Task: estimate the DFT (r2SCAN) result for MgPd4Zn4 in I4/mmm.
Answer: crystallographic density Dx 9.047 g cm⁻³, mean NN distance 2.622 angstrom, lattice parameter along the a axis 8.160 angstrom, cell length c 3.923 angstrom and mean distance d_avg of the 12 nearest atoms from the Zn site 2.722 angstrom

Task: estimate the hybrid DFT (HSE06) result for Ag2KPS4 in I-42m.
Answer: calculated direct band gap 3.103 eV

Task: estimate the r2SCAN + spin-orbit coupling result for C6H8Cl2F3N3 in Cmcm.
Answer: valence-band spin splitting 0.00 meV, valence-band spin-splitting coefficient α 0.00 eV Å, conduction band spin-splitting energy 0.00 meV and CB spin-splitting coefficient α 0.00 eV Å

Q: What does hybrid DFT (HSE06) give for BrCl5Cs2Ge in I4mm (-0.8% uniaxial strain along [110])?
A: The lattice parameter along the a axis is 7.520 angstrom, the cell length c is 10.51 angstrom, the crystallographic density Dx is 3.329 g cm⁻³, the mean NN distance is 2.644 angstrom, the min. Br–1NN distance is 2.487 angstrom and the maximum first-shell bond length around bromine is 2.487 angstrom.

Q: What does HISS+SOC give for the Ni4Sb2Y (100) surface in P4_2/mnm (7.4 Å film)?
A: The D(E) averaged from about 0.2 eV below to about 0.2 eV above EF is 0.447 states/eV per atom.

Q: What does hybrid DFT (HSE06) give for B2O6U in C2/c?
A: The calculated minimum direct band gap is 4.77 eV, the calculated fundamental gap including spin–orbit effects is 4.41 eV and the calculated minimum vertical band gap in the presence of SOC is 4.42 eV.

Q: What does DFT (r2SCAN) give for AuPdZn6 in P4/mmm?
A: The calculated fundamental gap including spin–orbit effects is 0.00 eV.

Q: What does r2SCAN+rVV10 give for As2KRbZn2 in P-3m1?
A: The Rb 4p electron count per atom (filled states) is 6.0, the rubidium 4p band centre (filled states only, valence band top at zero) is -11.97 eV, the K 3p electron count per atom (filled states) is 6.0, the potassium 3p band centre (filled states only, valence band top at zero) is -14.43 eV, the Zn 3d electron count per atom (filled states) is 10 and the zinc 3d band centre (filled states only, valence band top at zero) is -7.13 eV.